r2SCAN+rVV10 run on BiSeBr (Pnma) finished: hole mass (along c) = 0.84 m_e, hole mass (along b) = 1.3 m_e, hole mass (along a) = 2.0 m_e